r2SCAN+rVV10 gives NbS3-HP in P21/m (calculated at 600 K) a phonon frequency at which cumulative κ_lat reaches 50% of the total of 57 1/cm and a phonon frequency at which cumulative κ_lat reaches 90% of the total of 181 1/cm.
DFT (r2SCAN) predicts that RbLi2Ga2(BO3)3 in P2/c (calculated at 600 K) has a phonon frequency at which cumulative κ_lat reaches 90% of the total of 250 1/cm.
r2SCAN+rVV10 predicts that V2P4S13 in P-1 (calculated at 300 K) has a phonon frequency at which cumulative κ_lat reaches 50% of the total of 31 1/cm and a phonon frequency at which cumulative κ_lat reaches 90% of the total of 136 1/cm.
DFT (r2SCAN) predicts that Sr3UZr2N6 in C2/m (calculated at 600 K) has a phonon frequency at which cumulative κ_lat reaches 50% of the total of 74 1/cm and a phonon frequency at which cumulative κ_lat reaches 90% of the total of 167 1/cm.
DFT (r2SCAN) predicts that SrZnO2 in R-3m (calculated at 600 K) has a phonon frequency at which cumulative κ_lat reaches 50% of the total of 58 1/cm and a phonon frequency at which cumulative κ_lat reaches 90% of the total of 132 1/cm.
r2SCAN+rVV10 predicts that γ-MgAgSb (calculated at 300 K) has a phonon frequency at which cumulative κ_lat reaches 50% of the total of 39 1/cm and a phonon frequency at which cumulative κ_lat reaches 90% of the total of 82 1/cm.
r2SCAN+rVV10 gives Ge3TeSe2 in P3m1 (calculated at 600 K) a phonon frequency at which cumulative κ_lat reaches 50% of the total of 54 1/cm and a phonon frequency at which cumulative κ_lat reaches 90% of the total of 120 1/cm.
r2SCAN+U gives Ba3Ta2VO9 in P-3m1 (calculated at 300 K) a phonon frequency at which cumulative κ_lat reaches 50% of the total of 64 1/cm and a phonon frequency at which cumulative κ_lat reaches 90% of the total of 292 1/cm.
DFT (r2SCAN) gives Bi2ZnO6 in P-31m (calculated at 300 K) a phonon frequency at which cumulative κ_lat reaches 50% of the total of 57 1/cm and a phonon frequency at which cumulative κ_lat reaches 90% of the total of 290 1/cm.
DFT (r2SCAN) predicts that Hf3Pd4Bi2Sb2 in I-42m (at 600 K) has a phonon frequency at which cumulative κ_lat reaches 50% of the total of 34 1/cm and a phonon frequency at which cumulative κ_lat reaches 90% of the total of 83 1/cm.
DFT (r2SCAN) predicts that KSbO3 in Fd-3m (calculated at 300 K) has a phonon frequency at which cumulative κ_lat reaches 50% of the total of 103 1/cm and a phonon frequency at which cumulative κ_lat reaches 90% of the total of 349 1/cm.
r2SCAN+rVV10 gives WSeS in P-6m2 (calculated at 300 K) a phonon frequency at which cumulative κ_lat reaches 50% of the total of 92 1/cm and a phonon frequency at which cumulative κ_lat reaches 90% of the total of 133 1/cm.
r2SCAN+U predicts that MgCoP4O12 in C2/c (at 300 K) has a phonon frequency at which cumulative κ_lat reaches 50% of the total of 67 1/cm.
DFT (r2SCAN) predicts that Gd5Lu3O12 in I212121 (calculated at 300 K) has a phonon frequency at which cumulative κ_lat reaches 50% of the total of 46 1/cm and a phonon frequency at which cumulative κ_lat reaches 90% of the total of 105 1/cm.
DFT (r2SCAN) predicts that hexagonal Fe3Sn (calculated at 300 K) has a phonon frequency at which cumulative κ_lat reaches 50% of the total of 58 1/cm and a phonon frequency at which cumulative κ_lat reaches 90% of the total of 178 1/cm.
DFT (r2SCAN) gives Be2SeS in I-42d (calculated at 600 K) a phonon frequency at which cumulative κ_lat reaches 50% of the total of 78 1/cm and a phonon frequency at which cumulative κ_lat reaches 90% of the total of 163 1/cm.